DFT results

## ZrRuCl6 (P31m)
r²SCAN+rVV10 results
conventional cell volume (Z = 1): 196.0 Å³

## Li3AsF6 (P-1)
r2SCAN results
conventional cell volume: 226.4 Å³
number of atoms in the cell: 20

## Hf4ZnIn3 (I4/mmm)
PBEsol results
conventional cell volume (Z = 2): 318.7 Å³
volume per atom: 19.92 Å³

## anti-CdCl2-type Cs2O (R-3m)
LDA results
conventional cell volume (hexagonal axes): 276.2 Å³
number of formula units Z: 3
volume per atom: 30.69 Å³

## Ba2Mo2NO5 (P4/mmm)
HSE12s results
conventional cell volume: 127.9 Å³
number of formula units Z: 1

## Ti2Co7 (Fmmm)
EAM (force field) results
conventional cell volume: 452.4 Å³
number of formula units Z: 4

## YMg3Rh (P2_1/m)
r2SCAN results
conventional cell volume: 218.3 Å³
number of atoms in the cell: 10

## LaPtP (P-6m2)
r2SCAN results
conventional cell volume: 63.66 Å³
number of atoms in the cell: 3
volume per atom: 21.22 Å³

## CaNiSi2 (P63/mmc)
HSE06 results
conventional cell volume (8 atoms): 138.8 Å³

## Ni2Al (Cmc2_1)
HISS results
conventional cell volume: 138.1 Å³
number of atoms in the cell: 12
volume per atom: 11.51 Å³

## Li4AgCuP2 (R3m)
PBE results
conventional cell volume (hexagonal axes, Z = 3): 319.0 Å³

## WP (P6_3/mmc)
PET-OMat-S (machine-learned potential) results
conventional cell volume: 72.14 Å³
number of formula units Z: 2